DFT results

Q: What does PBEsol give for ZrFeRu4 [F-43m]?
A: The density of states within about 0.2 eV of the Fermi energy is 1.226 states/eV per atom, the spin polarization near the Fermi level is -3.64 % and the maximum site-projected spin moment is 3.102 Bohr magnetons.

Q: What does r2SCAN give for Nb$_3$NaCl$_8$ [R$\bar{3}$m, rhombohedral]?
A: The density-of-states mass of conduction electrons is 19 mₑ, the conduction-band effective DOS at 300 K is 2.1e+21 cm^-3, the energy separation to the next conduction band of the same spin is 0.04 eV, the effective mass of a hole (m*$_h$) is 4.6 mₑ, the hole DOS mass m$_{dh}$ is 3.4 mₑ and the effective density of states in the valence band at 300 K is 1.6e+20 cm^-3.